Crystal	Symmetry	Method	Remark	Magnetic moment [μB per formula unit]
Mn2Fe4Ni	Imm2	r2SCAN meta-GGA	another spin order may be lower	19.21
NiFe	Pm-3m	WC	-	3.40
CoAsS	P2_13	r2SCAN meta-GGA	-	0.00
Tl2TiF6	Fm-3m	r2SCAN+rVV10	-	0.00
Co5Ge2Si3	P4/mmm	TPSS	another spin order may be lower	3.32
P2O2F4	P-1	r2SCAN+D4	-	0.00
PbMnF6	R-3	r2SCAN meta-GGA	other calculations of this phase find no net moment	3.00
Li2La2V3O10	I4/mmm	r2SCAN meta-GGA	other calculations of this phase find no net moment	2.99